Calculated properties

[GGA-PBEsol] CsRbHOCl (space group P1), +1.5% biaxial strain in the (001) plane, other dimensions held (remark: without LO-TO splitting): highest Γ-point phonon frequency = 3652 cm^-1
[r2SCAN shifted to the HSE06 gap] BaLaCdNbO6 (space group No. 1): RI (λ = 589 nm, close to the ac-plane normal) = 2.14, refractive index (589 nm, 20° from c) = 2.16, refractive index n at 49° from [100] (λ = 589 nm) = 2.16
[GGA-PBEsol] Mg4SnSiO8 (space group P3m1): softest optical mode frequency at q = 0 (negative if unstable) = 97.21 cm^-1, one-third of the trace of the high-frequency dielectric tensor = 3.282, average lattice thermal conductivity at 300 K = 2.714 W m⁻¹ K⁻¹, in-plane (⊥ c) lattice thermal conductivity at 300 K = 2.474 W m⁻¹ K⁻¹, κph ∥ c at 300 K = 3.193 W m⁻¹ K⁻¹, isotropic average of the lattice thermal conductivity tensor at 300 K in the absence of isotopic disorder = 2.731 W m⁻¹ K⁻¹
[r2SCAN + SOC] Cs2CuCdCl6 (space group No. 139): mL(Cu) with spins along the c direction = 0.074 μB, m_orb(Cu) for M ∥ [1 −1 0] = 0.025 μB
[r²SCAN] CsTiON (space group No. 29): energy above the convex hull = 11 meV/atom, E_coh per atom = 5.25 eV/atom, D_calc = 4.56 g/cm3
[AM05] Au5CuBi (space group P4/mmm), Ag substituting for Bi, 1 in 4 (remark: doubtful: it includes the strain energy of another functional's geometry): substitution energy E_sub = 0.40 eV
[r²SCAN] hcp Os: electronic density of states N(EF) with SO coupling = 0.59 per eV per atom, cohesion energy calculated with SO coupling = 7.79 eV/atom; vs experiment: cohesive energy 788.3 kJ/mol (enthalpy of atomisation)
[r2SCAN with HSE06 band edges] In2GeS4 (space group No. 62), antisite S on the In sublattice, 4c site at fractional coordinates (0.07, 0.25, 0.1), growth optimized for forming this defect (remark: further charges may be stable): E_form at the VBM (q = +1) = 2.45 eV, E_form at the VBM (q = 0) = 3.05 eV, E_form at the VBM (q = -1) = 3.50 eV
[r²SCAN] Sr2Zn3Ga5 (space group No. 115): 11 component of the elastic stiffness tensor in Voigt notation = 100 GPa, 12 component of the elastic stiffness tensor in Voigt notation = 28.1 GPa, 13 component of the elastic stiffness tensor in Voigt notation = 41.6 GPa, 33 component of the elastic stiffness tensor in Voigt notation = 104 GPa, 66 component of the elastic stiffness tensor in Voigt notation = 32.1 GPa
[HISS] YAg2Si2 (space group No. 139): bulk elastic modulus = 105 GPa
[r2SCAN+U+rVV10] Mn(NH2)2 (space group No. 137): highest magnetic moment on any atom = 4.07 μB, μ_0M_s = 0.00 T, energetic preference for ferromagnetism over the lowest-lying alternative ordering = -67 meV per magnetic atom
[r2SCAN+rVV10] Cs2NdTbS4 (space group P-3m1): mn* parallel to the (001) plane = 0.49 m_e, effective electron mass in the c direction = 0.73 m_e
[HSE] Ba2CrNbO6 (space group No. 166): calculated Eg (direct) = 4.10 eV
[r²SCAN] Co2UN2 (space group No. 164) (remark: the magnetic order is undecided): highest magnetic moment on any atom = 1.79 μB, μ_0M_s = 0.41 T, magnitude of the spin polarisation of the Fermi-level density of states = 100 %, energetic preference for ferromagnetism over the lowest-lying alternative ordering = -7 meV per magnetic atom
[r2SCAN+rVV10] Nd2Te3 (space group No. 62), evaluated at temperature T = 600 K: κL = 1.0 W m⁻¹ K⁻¹, phonon thermal conductivity of the isotopically pure crystal = 1.1 W m⁻¹ K⁻¹, lattice thermal conductivity of a polycrystal with 100 nm grains = 0.92 W m⁻¹ K⁻¹, phonon thermal diffusivity Dph = 0.83 mm²/s, isochoric heat capacity per unit volume = 1.27 MJ/(m³ K), heat-capacity-weighted anharmonic linewidth (% of frequency) = 2.5
[SCAN] NbTiSiGe3 (space group No. 5) (remark: doubtful: it includes the strain energy of another functional's geometry): E_f = -0.44 eV/atom
[r²SCAN] Fr2TlEuF6 (space group No. 225): net magnetization = 0.00 μ_B/atom
[r²SCAN] Hf4BiSbAs2 (space group No. 187): minimum Hf–As interatomic distance = 2.65 Å, minimum Hf–Sb interatomic distance = 2.93 Å, minimum Hf–Bi interatomic distance = 3.00 Å
[r²SCAN] Ni0.75Fe0.25Si (space group No. 198), randomly substituted solid solution: mixing enthalpy ΔH_mix = -44.9 meV/atom, Ω (regular solution model) = -0.479 eV per shared site, D_calc = 6.54 g/cm3, (V − V_Vegard)/V_Vegard = -1.5 %
[r2SCAN+U] TlFe3(SO4)2(OH)6 (space group No. 166): rms atomic displacement of thallium per Cartesian direction at 298 K = 0.121 Å, rms atomic displacement of iron per Cartesian direction at 298 K = 0.084 Å, rms atomic displacement of hydrogen per Cartesian direction at 298 K = 0.160 Å, rms atomic displacement of sulfur per Cartesian direction at 298 K = 0.084 Å, rms atomic displacement of oxygen per Cartesian direction at 298 K = 0.106 Å
[r²SCAN] Mg3Ag4Al (space group No. 139): imaginary dielectric function ε2 (interband only) at 3 eV = 7.4, imaginary dielectric function ε2 (interband only) at 5 eV = 2.2
[r2SCAN+U] Mg2FeWO6 (space group No. 1): maximum spin moment within an atomic sphere = 3.36 μB
[AM05+U] Au2Ni2TeO6 (space group No. 12) (remark: not the ground state): net magnetization = 0.36 μ_B/atom
[r²SCAN] Mg3RhSn3 (space group No. 194): bandgap calculated with spin–orbit coupling (SOC) = 0.00 eV
[r2SCAN+rVV10] Sc2Te1.875S1.125 (space group No. 70), randomly substituted solid solution: mixing enthalpy ΔH_mix = 46.1 meV/atom, Ω (regular solution model) = 0.328 eV per shared site, D_calc = 4.60 g/cm3, (V − V_Vegard)/V_Vegard = 0.5 %
[r²SCAN] V2NiRu (space group No. 123): cell volume per atom = 12.6 Å^3/atom
[r²SCAN] BaLu2S4 (space group No. 62): energy above the convex hull = 0.0 meV/atom, E_coh per atom = 5.65 eV/atom, D_calc = 5.93 g/cm3; vs experiment: density 5.99 g/cm³ (CaFe2O4 type, X-ray density)
[r2SCAN+rVV10] C16H13BrO2 (space group No. 4): average QTAIM charge of C = 0.10 e, average QTAIM charge of H = 0.07 e, average QTAIM charge of O = -1.20 e, average QTAIM charge of Br = -0.04 e
[r²SCAN] BaCu2GaAl2 (space group No. 63): ⟨V_Bader⟩(Ba) = 26.2 Å3, ⟨V_Bader⟩(Cu) = 19.3 Å3, ⟨V_Bader⟩(Ga) = 20.8 Å3, ⟨V_Bader⟩(Al) = 14.1 Å3
[r2SCAN+rVV10 with HSE06 band edges] MoS2 on PtTe2 (remark: this method failed a lab check: barrier for holes): valence-band offset (PtTe2 minus MoS2) = 1.61 eV
[r2SCAN+rVV10] C16H12N2S3 (space group P-1): energy above the convex hull = 194 meV/atom, E_coh per atom = 5.13 eV/atom, D_calc = 1.54 g/cm3
[r²SCAN] ZrCo2Si2 (space group No. 139): shear modulus = 125 GPa, elastic modulus (E) = 310 GPa, ν = 0.24, D_calc = 6.63 g/cm3, bulk modulus of elasticity = 200 GPa, universal anisotropic index = 0.06